Calculated properties

NpMg2CaO6 (space group R3, #146) by DFT (r2SCAN) => spacing between the uppermost valence band and the next one of like spin 0.76 eV, energy separation between the spin-up and spin-down valence-band maxima 0.70 eV
AuLa4AsS2 (space group P2/m, #10) by r²SCAN+rVV10 => maximum ρλ over the transport axes 38.1 ×10⁻¹⁶ Ω m²
Al3ZnLa6 (space group P2_1/m, #11) by DFT (r2SCAN) => Drude plasma energy ħΩ_p 1.59 eV, root-mean-square Fermi velocity 1.88 ×10⁵ m/s, resistivity–mean free path product (ρλ) 39.8 ×10⁻¹⁶ Ω m², ωp,min 1.41 eV, largest intraband plasma frequency 1.70 eV, ρ × λ (best axis) 36.4 ×10⁻¹⁶ Ω m²
zinc-blende Si0.5Ge0.5 (space group F-43m, #216), complex formed by B at the Ge position and As at the Si position, ordered alloy structure by DFT (r2SCAN) => association energy (As(Si)¹⁺ + B(Ge)¹⁻ -> (As(Si)–B(Ge))⁰, energy released on pairing) 0.27 eV
mawbyite (PbFe2As2O10H2), (20-1)-oriented surface, terminated by half a plane of PbFe2 over 2 O, from the bulk band edges by r²SCAN+U => surface electron affinity 5.03 eV
RhCrZr2 (space group Cmmm, #65) by MACE-MPA-0 (machine-learned potential) => shear modulus (VRH average) 45.95 GPa, E_Hill 122.7 GPa, νH 0.335, isotropic aggregate VP 4.802 km s⁻¹, shear sound speed (polycrystalline) 2.394 km s⁻¹, ΘD (elastic) 308.2 K
NiH2P2O6·6H2O (space group P2_1/c, #14) by r²SCAN+U+rVV10 => μ_Ni 1.74 μB
NiMg30CuO32 (space group P4/mmm, #123) by r²SCAN+U => energy above the convex hull 7 meV/atom, volumetric mass density 3.81 g/cm3
ordered FrBr0.8Cl0.2 (space group Immm, #71) by r²SCAN+rVV10 => minimum francium–chlorine bond distance d_min 3.55 Å, minimum francium–bromine bond distance d_min 3.66 Å
CoRu3 (space group P-6m2) by r²SCAN+SOC => orbital moment μL of Co for spins parallel to the c axis 0.089 μB, orbital magnetic moment of cobalt with spins along the a axis 0.079 μB
AsSBr (space group P2_1/m, #11), Ge at the As position, 1/8 substitution by HSE06+D3(BJ) (remark: doubtful: it includes the strain energy of another functional's geometry) => substitution energy E_sub 0.08 eV
C10H8Br2CdI2N2 (space group P2_1/c, #14) by r²SCAN+rVV10 => avg. Bader charge (N) -1.33 e, avg. Bader charge (H) 0.10 e, avg. Bader charge (Cd) 1.03 e, avg. Bader charge (C) 0.20 e, avg. Bader charge (I) -0.53 e, avg. Bader charge (Br) -0.06 e